Simulation summary

With SCAN, we obtain for tricopper arsenide in Pm-3m a unit-cell volume of 90.45 Å³, a number of atoms in the cell of 4 and a volume per atom of 22.61 Å³.
Calculations on Ga2AlBAs4 in I-42m with PBEsol+D3 yield a unit-cell volume (16 atoms) of 323.1 Å³.